Calculated properties

r2SCAN+rVV10 predicts that Ba2PtGe in R3m has a Vzz(Ge) of -3.87 ×10²¹ V/m², a ηQ(Ge) of 0.00, an absolute value of the nuclear quadrupole coupling constant of germanium of 18.4 MHz and a highest NQR transition frequency for Ge of 3.06 MHz. r²SCAN predicts that MnSc2Se2S2 in Cm has a slope of Eg versus pressure of -62.2 meV/GPa, a computed ∂Eg/∂(ln V) of 3.78 eV, a computed volume deformation potential of the minimum direct band gap of 3.78 eV, a d ln μ/d ln V of the magnetic moment μ of 0.12 and a bulk modulus under hydrostatic loading of 60.8 GPa.